Nb2MoZn (P4/mmm)
functional: DFT (r2SCAN)
unit-cell volume (4 atoms): 65.56 Å³

RbSr2O6At (R-3, rhombohedral)
functional: DFT (PBEsol)
volume of the unit cell (hexagonal axes, 30 atoms): 526.1 Å³

ordered Ga0.4Al0.6Sb0.6As0.4 (Imm2, orthorhombic)
functional: DFT (PBEsol)
unit-cell volume: 525.6 Å³
number of atoms in the cell: 20

rhombohedral cesium germanium chloride
functional: r²SCAN+rVV10
conventional cell volume (hexagonal axes): 461.4 Å³
number of atoms in the cell: 15